First-principles data

With optB86b-vdW, we obtain for Ru₂SrGeAs (space group I4mm) a volume of the conventional unit cell of 191.3 Å³ and a number of formula units Z of 2. With DFT (r2SCAN), we obtain for VYS₄ (space group I4₁/amd) a volume of the conventional unit cell (Z = 4) of 578.3 Å³. Calculations on Ni₂PtTi (space group Cmcm) with SevenNet-0 (machine-learned potential) yield a volume of the conventional unit cell (16 atoms) of 206.8 Å³ and a volume per atom of 12.93 Å³. Calculations on Cu₄O₅ (space group P4̄m2) with DFT (PBEsol) yield a volume of the conventional unit cell of 98.01 Å³, a number of atoms in the cell of 9 and a volume per atom of 10.89 Å³. Calculations on Sn₂PtIrLa (space group P4/nmm) with DFT (r2SCAN) yield a volume of the conventional unit cell (Z = 2) of 224.5 Å³. With SevenNet-0 (machine-learned potential), we obtain for IrRu (space group P3̄m1) a volume of the conventional unit cell (4 atoms) of 56.92 Å³. Calculations on Al₅Rh₄Ti (space group P4/mmm) with DFT (r2SCAN) yield a volume of the conventional unit cell (Z = 1) of 138.0 Å³. With vdW-DF2, we obtain for perovskite KMgF3 (space group Pm-3m) a volume of the conventional unit cell of 66.85 Å³ and a number of formula units Z of 1. Calculations on TiO₂ (space group P4₂/nmc) with WC yield a volume of the conventional unit cell (6 atoms) of 58.01 Å³. Calculations on Al₂O₃ (space group R3m) with DFT (PBE) yield a volume of the conventional unit cell (hexagonal axes) of 138.9 Å³ and a number of atoms in the cell of 15. With r²SCAN+D3(BJ)-ATM, we obtain for TaSrO₃ (space group P4/mbm) a volume of the conventional unit cell (Z = 2) of 129.8 Å³ and a volume per atom of 12.98 Å³. Calculations on SnMgCu₂STe₃ (space group Cm) with PET-OMat-S (machine-learned potential) yield a volume of the conventional unit cell of 447.0 Å³ and a number of formula units Z of 2. With DFT (LDA), we obtain for Al₂NiY (space group P4/mmm) a volume of the conventional unit cell (4 atoms) of 67.24 Å³ and a volume per atom of 16.81 Å³. With optB86b-vdW, we obtain for HfRhPtGa (space group I-4m2) a volume of the conventional unit cell of 125.6 Å³, a number of formula units Z of 2 and a volume per atom of 15.70 Å³. Calculations on Pt₄ScEu₃ (space group P4/mmm) with PET-OMat-S (machine-learned potential) yield a volume of the conventional unit cell of 174.7 Å³, a number of atoms in the cell of 8 and a volume per atom of 21.84 Å³. With DFT (r2SCAN), we obtain for Pd5In7 (space group I4mm) a volume of the conventional unit cell (24 atoms) of 491.8 Å³. Calculations on cupromolybdite (Mo₂Cu₃O₉) with r²SCAN+U yield a volume of the conventional unit cell (Z = 4) of 776.7 Å³ and a volume per atom of 13.87 Å³. Calculations on BaCdO2 (space group P3121) with DFT (PBEsol) yield a volume of the conventional unit cell of 230.0 Å³ and a number of formula units Z of 3. With r²SCAN+rVV10, we obtain for CuCaLi₃Te₃ (space group R3m) a volume of the conventional unit cell (hexagonal axes) of 570.0 Å³ and a number of atoms in the cell of 24. Calculations on Ta₂Hf₃Si₃N (space group P6₃/mcm) with DFT (r2SCAN) yield a volume of the conventional unit cell of 275.6 Å³, a number of atoms in the cell of 18 and a volume per atom of 15.31 Å³. With PET-OMat-S (machine-learned potential), we obtain for WReCo2P2 (space group Pmn21) a volume of the conventional unit cell of 145.0 Å³, a number of atoms in the cell of 12 and a volume per atom of 12.08 Å³. Calculations on W₂Nd₃N₆ (space group I4/mmm) with DFT (r2SCAN) yield a volume of the conventional unit cell of 308.7 Å³, a number of atoms in the cell of 22 and a volume per atom of 14.03 Å³. With DFT (PBE), we obtain for Be₇Cr₆ (space group R3̄m) a volume of the conventional unit cell (hexagonal axes, Z = 3) of 367.4 Å³ and a volume per atom of 9.420 Å³. Calculations on HfTaCSi (space group R3m) with DFT (PBE) yield a volume of the conventional unit cell (hexagonal axes) of 178.1 Å³ and a number of formula units Z of 3.